| formula | symmetry | case | theory | remark | surface electron affinity [eV] |
|---|---|---|---|---|---|
| aragonite-type NdBO3 | - | (001) facet, outermost layer O, subsurface Nd, from the bulk band edges | r²SCAN | 4f levels left out | 0.11 |
| beta-B2O3 | Cmc21 | (110) surface, ending in BO over O, from the bulk band edges | r²SCAN | - | -1.04 |
| CuMg5O6 | C2/m | (021) facet, outermost layer half a layer of O, subsurface half a layer of Cu, half a layer of O and Mg, from the bulk band edges | HSE | - | 2.70 |
| In2MnZr2S6 | C2/m | (010) facet, 5.4 Å film | HISS | not the ground state; doubtful | 4.51 |